## Al₀.₆₁Si₀.₃₉O₁.₀₇₁N₀.₄₁₆ glass
r²SCAN with HSE06's shift results
remark: a learned potential made the glass
calculated Tauc gap: 5.443 eV
refractive index at 633 nm: 1.752

## 75SiO₂–21.2Al₂O₃–3.8Na₂O glass (mol%)
r²SCAN with HSE06's shift results
remark: a learned potential made the glass
calculated Tauc gap: 6.575 eV
refractive index at 633 nm: 1.498

## amorphous Al40Mg31Si29 oxide
r²SCAN with HSE06's shift results
remark: a learned potential made the glass
calculated Tauc gap: 5.668 eV
refractive index at 633 nm: 1.620

## amorphous Hf53Sc27Si11Zr9 oxide
r²SCAN with HSE06's shift results
remark: a learned potential made the glass
calculated Tauc gap: 5.453 eV
refractive index at 633 nm: 2.032